| Compound | Symmetry | Method | Result |
|---|---|---|---|
| Ni11O13Zn2 | Immm | r2SCAN+U | unit cell volume 480.5 Å³; number of formula units Z 2 |
| CdHg2MgS4 | P-4m2 | PBEsol | unit cell volume 196.3 Å³; number of formula units Z 1; volume per atom 24.54 Å³ |
| CdMgPb2Sb4 | I-4 | r2SCAN | cell volume 584.6 Å³; number of atoms in the cell 16; volume per atom 36.54 Å³ |
| Ca6O8Zr | Fm-3m | r2SCAN | conventional cell volume (Z = 4) 868.8 Å³ |